We ran r²SCAN+rVV10 with HSE06 band edges on the Li_Mg defect in magnesium mercury cadmium selenide Mg2HgCdSe4 (space group I-42m) (growth conditions most conducive to defect formation) and found that its formation energy (charge +1, Fermi level at VBM) is 0.88 eV, its formation energy (charge 0, Fermi level at VBM) is 1.00 eV and its formation energy (charge -1, Fermi level at VBM) is 1.38 eV.